Q: What does r2SCAN give for Nb2V3P2 in #12?
A: The Im ε_inter at ħω = 0.5 eV is 85, the Im ε_inter at ħω = 0.75 eV is 51, the Im ε_inter at ħω = 1 eV is 45, the Im ε_inter at ħω = 1.25 eV is 39, the Im ε_inter at ħω = 1.5 eV is 33 and the Im ε_inter at ħω = 2 eV is 24.

Q: What does r2SCAN give for Sc5Mg2Pt2In in #127?
A: The Im ε_inter at ħω = 3 eV is 9.0 and the Im ε_inter at ħω = 5 eV is 10.

Q: What does r2SCAN give for MgAu5 in #12?
A: The Im ε_inter at ħω = 0.5 eV is 89, the Im ε_inter at ħω = 0.75 eV is 44, the Im ε_inter at ħω = 1 eV is 22, the Im ε_inter at ħω = 1.25 eV is 12, the Im ε_inter at ħω = 1.5 eV is 7.9 and the Im ε_inter at ħω = 2 eV is 5.3.

Task: estimate the r2SCAN result for La2Pd5Zn12 in #166.
Answer: Im ε_inter at ħω = 0.5 eV 119, Im ε_inter at ħω = 0.75 eV 69, Im ε_inter at ħω = 1 eV 46, Im ε_inter at ħω = 1.25 eV 39, Im ε_inter at ħω = 1.5 eV 23 and Im ε_inter at ħω = 2 eV 14

Q: What does r2SCAN give for Ba2Ag3Sn5 in #115?
A: The Im ε_inter at ħω = 0.5 eV is 61, the Im ε_inter at ħω = 0.75 eV is 31, the Im ε_inter at ħω = 1 eV is 32, the Im ε_inter at ħω = 1.25 eV is 21, the Im ε_inter at ħω = 1.5 eV is 26 and the Im ε_inter at ħω = 2 eV is 24.

Task: estimate the r2SCAN result for YZr5Ru6 in #65.
Answer: Im ε_inter at ħω = 0.5 eV 18, Im ε_inter at ħω = 0.75 eV 27, Im ε_inter at ħω = 1 eV 24, Im ε_inter at ħω = 1.25 eV 25, Im ε_inter at ħω = 1.5 eV 29 and Im ε_inter at ħω = 2 eV 21

Task: estimate the r²SCAN+rVV10 result for Y6Sb5S in #12.
Answer: Im ε_inter at ħω = 0.5 eV 2.1, Im ε_inter at ħω = 0.75 eV 0.59, Im ε_inter at ħω = 1 eV 1.7, Im ε_inter at ħω = 1.25 eV 7.1, Im ε_inter at ħω = 1.5 eV 8.0 and Im ε_inter at ħω = 2 eV 11

Q: What does r2SCAN give for Mg7Zn2 in #164?
A: The Im ε_inter at ħω = 0.5 eV is 130, the Im ε_inter at ħω = 0.75 eV is 110, the Im ε_inter at ħω = 1 eV is 87, the Im ε_inter at ħω = 1.25 eV is 41, the Im ε_inter at ħω = 1.5 eV is 28 and the Im ε_inter at ħω = 2 eV is 13.

Task: estimate the r2SCAN result for NiPdAuIn in Pmmm.
Answer: Im ε_inter at ħω = 0.5 eV 38, Im ε_inter at ħω = 0.75 eV 71, Im ε_inter at ħω = 1 eV 65, Im ε_inter at ħω = 1.25 eV 43, Im ε_inter at ħω = 1.5 eV 31 and Im ε_inter at ħω = 2 eV 21

Q: What does r2SCAN give for ZrTiNi4 in F-43m?
A: The Im ε_inter at ħω = 3 eV is 17 and the Im ε_inter at ħω = 5 eV is 8.1.

Task: estimate the r2SCAN result for Pd4Pt15Ag in #123.
Answer: Im ε_inter at ħω = 3 eV 10 and Im ε_inter at ħω = 5 eV 4.4

Task: estimate the r2SCAN result for YScGa in P-62m.
Answer: Im ε_inter at ħω = 3 eV 9.3 and Im ε_inter at ħω = 5 eV 7.1

Task: estimate the r2SCAN result for VPN3 in #38.
Answer: Im ε_inter at ħω = 0.5 eV 3.7, Im ε_inter at ħω = 0.75 eV 2.5, Im ε_inter at ħω = 1 eV 2.7, Im ε_inter at ħω = 1.25 eV 2.2, Im ε_inter at ħω = 1.5 eV 4.3 and Im ε_inter at ħω = 2 eV 5.4

Task: estimate the r2SCAN result for Ba3Lu2O7 in I4/mmm.
Answer: Im ε_inter at ħω = 0.5 eV 17, Im ε_inter at ħω = 0.75 eV 14, Im ε_inter at ħω = 1 eV 8.6, Im ε_inter at ħω = 1.25 eV 5.0, Im ε_inter at ħω = 1.5 eV 3.2 and Im ε_inter at ħω = 2 eV 0.82

Task: estimate the r²SCAN+rVV10 result for PmTbIn2Te4 in #10.
Answer: Im ε_inter at ħω = 0.5 eV 0.02, Im ε_inter at ħω = 0.75 eV 0.02, Im ε_inter at ħω = 1 eV 0.03, Im ε_inter at ħω = 1.25 eV 0.23, Im ε_inter at ħω = 1.5 eV 1.3 and Im ε_inter at ħω = 2 eV 3.0

Q: What does r2SCAN give for In3Sn in #12?
A: The Im ε_inter at ħω = 0.5 eV is 145, the Im ε_inter at ħω = 0.75 eV is 84, the Im ε_inter at ħω = 1 eV is 48, the Im ε_inter at ħω = 1.25 eV is 36, the Im ε_inter at ħω = 1.5 eV is 36 and the Im ε_inter at ħω = 2 eV is 18.

Task: estimate the r²SCAN+rVV10 result for Eu5Sn2As6 in Pbam.
Answer: Im ε_inter at ħω = 0.5 eV 18, Im ε_inter at ħω = 0.75 eV 17, Im ε_inter at ħω = 1 eV 10, Im ε_inter at ħω = 1.25 eV 7.0, Im ε_inter at ħω = 1.5 eV 5.4 and Im ε_inter at ħω = 2 eV 7.8

Task: estimate the r2SCAN result for La2Ir3GaGe4 in P-4m2.
Answer: Im ε_inter at ħω = 3 eV 12 and Im ε_inter at ħω = 5 eV 9.8

Q: What does r2SCAN give for YPt4Ga in #63?
A: The Im ε_inter at ħω = 0.5 eV is 56, the Im ε_inter at ħω = 0.75 eV is 53, the Im ε_inter at ħω = 1 eV is 42, the Im ε_inter at ħω = 1.25 eV is 44, the Im ε_inter at ħω = 1.5 eV is 33 and the Im ε_inter at ħω = 2 eV is 27.

Q: What does r2SCAN give for Ag4Al5 in #2?
A: The Im ε_inter at ħω = 0.5 eV is 144, the Im ε_inter at ħω = 0.75 eV is 90, the Im ε_inter at ħω = 1 eV is 63, the Im ε_inter at ħω = 1.25 eV is 48, the Im ε_inter at ħω = 1.5 eV is 39 and the Im ε_inter at ħω = 2 eV is 21.

Q: What does r2SCAN give for ScHfZrAl in Pmmm?
A: The Im ε_inter at ħω = 0.5 eV is 66, the Im ε_inter at ħω = 0.75 eV is 50, the Im ε_inter at ħω = 1 eV is 39, the Im ε_inter at ħω = 1.25 eV is 36, the Im ε_inter at ħω = 1.5 eV is 33 and the Im ε_inter at ħω = 2 eV is 22.

Q: What does r2SCAN give for MoBe22 in #227?
A: The Im ε_inter at ħω = 3 eV is 16 and the Im ε_inter at ħω = 5 eV is 11.

Task: estimate the r2SCAN result for Ni3Rh4 in #71.
Answer: Im ε_inter at ħω = 0.5 eV 155, Im ε_inter at ħω = 0.75 eV 86, Im ε_inter at ħω = 1 eV 62, Im ε_inter at ħω = 1.25 eV 54, Im ε_inter at ħω = 1.5 eV 45 and Im ε_inter at ħω = 2 eV 32

Task: estimate the r2SCAN result for HfPd9Sn2 in #123.
Answer: Im ε_inter at ħω = 0.5 eV 29, Im ε_inter at ħω = 0.75 eV 36, Im ε_inter at ħω = 1 eV 45, Im ε_inter at ħω = 1.25 eV 38, Im ε_inter at ħω = 1.5 eV 44 and Im ε_inter at ħω = 2 eV 29